formula & space group & method & remark & result \\
\hline
trigonal TaNbN$_2$ & #156 & PET-OMat-S (machine-learned potential) & - & unit cell volume 53.57 Å³; number of formula units Z 1; volume per atom 13.39 Å³ \\
Zr3Pd3PtAs4 & Cm & DFT (r2SCAN) & - & volume of the conventional unit cell (Z = 2) 449.1 Å³ \\
GaSn2Bi & I-42d & DFT (r2SCAN) & - & unit cell volume (16 atoms) 541.2 Å³; volume per atom 33.82 Å³ \\
rhombohedral RuNi$_2$AgAl$_4$ & #166 & PET-OMat-S (machine-learned potential) & - & unit-cell volume (hexagonal axes, Z = 3) 323.8 Å³; volume per atom 13.49 Å³ \\
MnPbO3 & R-3 & DFT (r2SCAN) & - & cell volume V (hexagonal axes) 473.3 Å³; number of formula units Z 6 \\
monoclinic GdTa$_4$O$_{12}$ & #6 & DFT (r2SCAN) & - & cell volume V (17 atoms) 231.7 Å³ \\
tetragonal CsRbOsCl$_4$Br$_2$ & #119 & DFT-PBEsol & - & volume of the unit cell 526.1 Å³; number of formula units Z 2 \\
Rh7Ge & Pmm2 & DFT-PBEsol & - & conventional cell volume (Z = 1) 109.7 Å³ \\
NaVO3 & R3c & r2SCAN+rVV10 & - & volume of the conventional unit cell (hexagonal axes) 316.5 Å³; number of atoms in the cell 30 \\
monoclinic Cs$_3$PO$_3$S & #11 & DFT (r2SCAN) & - & conventional cell volume (16 atoms) 422.1 Å³; volume per atom 26.38 Å³ \\
sillimanite (Al$_2$SiO$_5$) & - & rigid-ion Morse (force field) & - & unit cell volume (Z = 4) 321.0 Å³ \\
monoclinic SiSeS & #14 & r2SCAN+rVV10 & - & volume of the unit cell (12 atoms) 300.1 Å³ \\
NaCdF3 & Pm-3m & DFT (r2SCAN) & - & conventional cell volume (5 atoms) 83.40 Å³ \\
monoclinic TlAgCd$_2$Se$_4$ & #8 & r2SCAN+rVV10 & - & conventional cell volume (16 atoms) 455.8 Å³; volume per atom 28.49 Å³ \\
trigonal ScYAlN$_3$ & #156 & DFT-PBEsol & - & cell volume V (Z = 1) 67.48 Å³; volume per atom 11.25 Å³ \\
tetragonal lead iron tantalate & #123 & DFT-PBE & not the ground state & cell volume 131.1 Å³; number of formula units Z 1 \\